First-principles data

Crystal & Symmetry & Method & Nearest neighbours (Mn–B) [Å] \\
\hline
Mn7B3 & P6_3mc, No. 186 & DFT-r2SCAN & 2.10 \\